* ZnBa2O3 [C2/c]: r2SCAN+rVV10 max. AOFM for longitudinal acoustic waves 1.27 10⁻¹⁵ s³/kg, maximum n⁷p²/(ρv) for Brillouin scattering 54.5 10⁻⁹ m² s/kg, pressure coefficient of the mean refractive index 3.26 10⁻³ per GPa, largest stress-optical coefficient 3.80 per TPa
* potassium hypophosphite [C2/c]: r2SCAN+rVV10 max. AOFM for longitudinal acoustic waves 10.19 10⁻¹⁵ s³/kg, maximum n⁷p²/(ρv) for Brillouin scattering 177 10⁻⁹ m² s/kg, pressure coefficient of the mean refractive index 23.28 10⁻³ per GPa, largest stress-optical coefficient 7.16 per TPa